Computed values

We ran DFT (PBEsol) on KTa$_{3}$S$_{6}$ [P$\bar{6}$2m, #189] (wavelength: 555, thickness: 200) and found that its contrast of the reflectance between polarisations at 555 nm is 11 points.